Calculations on Fe2O4Yb (R-3m) with r2SCAN+D4 yield a conventional cell volume (hexagonal axes, Z = 3) of 253.9 Å³. Calculations on CLi2O3 (C2/m) with PBE+D4 yield a conventional cell volume of 217.4 Å³, a number of atoms in the cell of 24 and a volume per atom of 9.058 Å³. With rev-vdW-DF2, we obtain for Tl2ClI (Amm2) a conventional cell volume of 284.4 Å³, a number of atoms in the cell of 8 and a volume per atom of 35.55 Å³. Calculations on GePt3Y2 (P63/mmc) with r2SCAN yield a conventional cell volume (12 atoms) of 221.4 Å³.